DFT results

1. titanium vanadium boride (TiVB4) [Immm]: DFT-r2SCAN shear modulus 263 GPa, Young's modulus 599 GPa, Poisson ratio 0.14, density 4.84 g/cm³, hydrostatic bulk modulus 274 GPa, universal anisotropy index 0.14
2. intermetallic Sc3ZrRh [C2/m]: DFT-r2SCAN shear modulus 37.7 GPa, Young's modulus 97.8 GPa, Poisson ratio 0.30, density 5.19 g/cm³, hydrostatic bulk modulus 79.7 GPa, universal anisotropy index 0.27
3. indium ruthenium oxide (InRuO4) [P21/c]: DFT-r2SCAN shear modulus 82.5 GPa, Young's modulus 218 GPa, Poisson ratio 0.32, density 6.61 g/cm³, hydrostatic bulk modulus 195 GPa, universal anisotropy index 2.5
4. intermetallic HfTa2Fe3 [P4/mmm]: DFT-r2SCAN shear modulus 74.0 GPa, Young's modulus 196 GPa, Poisson ratio 0.33, density 13.2 g/cm³, hydrostatic bulk modulus 187 GPa, universal anisotropy index 0.20
5. CuPtO2 [Pmmm]: r²SCAN+U shear modulus 29 GPa, Young's modulus 83 GPa
6. La6NiGa2 [P-62m]: DFT-r2SCAN shear modulus 13.8 GPa, Young's modulus 37.2 GPa, Poisson ratio 0.35, density 6.63 g/cm³, hydrostatic bulk modulus 41.0 GPa, universal anisotropy index 1.3
7. intermetallic YPt2Zn2 [I4/mmm]: DFT-r2SCAN shear modulus 30.3 GPa, Young's modulus 84.3 GPa, Poisson ratio 0.39, density 11.2 g/cm³, hydrostatic bulk modulus 125 GPa, universal anisotropy index 0.29
8. indium aluminum antimonide (In3AlSb4) [P-43m]: r²SCAN+rVV10 shear modulus 24 GPa, Young's modulus 63 GPa